First-principles data

crystal; space group; case; method; result
Ba3Si2As4; C2/c; S dopant on an As site, 8f lattice site located at 0.24, 0.43, 0.25; DD-RSH-CAM; "transition level above valence band (+1/0) 1.41 eV; transition level below conduction band (+1/0) 0.02 eV"
BiTeI; P21/m; Mn dopant on a Bi site; DFT-HSE06; "transition level above valence band (+1/0) 0.16 eV; transition level below conduction band (+1/0) 1.57 eV; transition level above valence band (0/-1) 0.34 eV; transition level below conduction band (0/-1) 1.39 eV"